Calculated properties

r2SCAN run on Y3NiGa3Ge2 (space group P-62m) finished: shear modulus of elasticity = 49.5 GPa, Young's modulus E = 125 GPa, Poisson's ratio ν = 0.26, volumetric mass density = 6.53 g/cm³, bulk modulus = 87.9 GPa, universal anisotropic index = 1.1